Q: What does HSE06 give for hexagonal NaBeAs [#187]?
A: The unit cell volume (3 atoms) is 57.15 Å³ and the volume per atom is 19.05 Å³.

Q: What does PET-OMat-S (machine-learned potential) give for rhombohedral Ga$_2$AlIn$_2$N$_5$ [#160]?
A: The cell volume V (hexagonal axes) is 396.3 Å³ and the number of formula units Z is 3.

Q: What does vdW-DF2 give for monoclinic Cs$_2$Hg$_3$I$_8$ [#8]?
A: The unit-cell volume (26 atoms) is 1318 Å³.

Q: What does HSE06 give for orthorhombic KInSe$_2$ [#43]?
A: The unit cell volume (Z = 8) is 1056 Å³.

Q: What does MACE-MPA-0 (machine-learned potential) give for tetragonal CaNiRuGe$_2$ [#119]?
A: The conventional cell volume is 175.8 Å³ and the number of atoms in the cell is 10.

Task: estimate the r2SCAN result for monoclinic KTl$_3$UO$_5$ [#8].
Answer: unit-cell volume 393.2 Å³, number of formula units Z 2 and volume per atom 19.66 Å³

Q: What does LDA give for tetragonal MgZrF$_6$ [#123]?
A: The unit cell volume is 128.9 Å³, the number of formula units Z is 1 and the volume per atom is 16.12 Å³.

Task: estimate the HSE06+D3 result for monoclinic Cd$_5$(OH)S$_4$Cl [#11].
Answer: cell volume V (Z = 2) 521.5 Å³

Task: estimate the r2SCAN+U result for β-BiFeO$_3$ [#62].
Answer: cell volume 240.4 Å³ and number of atoms in the cell 20

Q: What does r2SCAN give for MgZn4S4Te [P1]?
A: The cell volume V is 217.9 Å³, the number of atoms in the cell is 10 and the volume per atom is 21.79 Å³.

Task: estimate the LDA result for ReLi2Cl6 [R-3] (remark: not the ground state).
Answer: unit cell volume (hexagonal axes) 514.4 Å³ and number of formula units Z 3

Task: estimate the r2SCAN+rVV10 result for cubic TmIrTe [#216].
Answer: unit cell volume (12 atoms) 265.9 Å³

Task: estimate the PBEsol result for CuPt-ordered In$_{0.5}$Ga$_{0.5}$Sb [#160].
Answer: unit cell volume (hexagonal axes) 379.3 Å³, number of atoms in the cell 12 and volume per atom 31.61 Å³

Task: estimate the r2SCAN+rVV10 result for Cu17Sn2 [R-3m].
Answer: unit-cell volume (hexagonal axes, Z = 3) 733.0 Å³

Q: What does r2SCAN give for orthorhombic TiFe$_6$Ge$_6$ [#71]?
A: The cell volume (Z = 2) is 354.3 Å³ and the volume per atom is 13.63 Å³.

Task: estimate the r2SCAN result for orthorhombic Cd$_2$Hg$_2$SeTe$_3$ [#42].
Answer: cell volume V 1082 Å³, number of formula units Z 4 and volume per atom 33.80 Å³

Task: estimate the SOGGA result for orthorhombic BaCa$_2$Se$_2$S [#44].
Answer: unit cell volume (Z = 2) 330.1 Å³

Q: What does MACE-MPA-0 (machine-learned potential) give for PbHg2MgTe4 [I-4]?
A: The conventional cell volume (16 atoms) is 631.9 Å³ and the volume per atom is 39.49 Å³.

Q: What does revPBE give for antifluorite Li$_2$Se?
A: The cell volume V is 224.9 Å³, the number of formula units Z is 4 and the volume per atom is 18.74 Å³.

Task: estimate the r2SCAN result for Ba4SrAg [C2/c].
Answer: unit cell volume (24 atoms) 1312 Å³

Q: What does vdW-DF give for cubic AgCu$_7$ [#225]?
A: The cell volume (Z = 4) is 428.5 Å³.

Q: What does r2SCAN give for monoclinic Ga$_7$B$_3$ [#12]?
A: The cell volume (Z = 16) is 2666 Å³ and the volume per atom is 16.66 Å³.

Q: What does r2SCAN+rVV10 give for tetragonal Cu$_2$GaBTe$_4$ [#82]?
A: The unit cell volume is 385.9 Å³ and the number of atoms in the cell is 16.

Task: estimate the r2SCAN result for cubic CaSn$_3$ [#221].
Answer: volume of the conventional unit cell 106.4 Å³, number of formula units Z 1 and volume per atom 26.60 Å³